Within r²SCAN, YNi2Sn3 in I4/mmm is found to have a unscreened plasma energy of free electrons of 4.17 eV, a least unscreened plasma energy over polarisations of 2.87 eV, a lowest plasmon of 14.36 eV, a sunlight absorbed by an opaque piece of 43 %, a daylight through a 10 nm film of 27 % and a width of hyperbolic range of 0.00 eV.
Within r²SCAN, Ca2Sb2O2Se3 in C2/m is found to have an electron Frohlich coupling of 1.43, an electron polaron binding of 34 meV, an electron polaron mass of 0.43 m_e, a hole Frohlich coupling of 1.29, a hole polaron binding of 30 meV and a hole polaron mass of 0.35 m_e.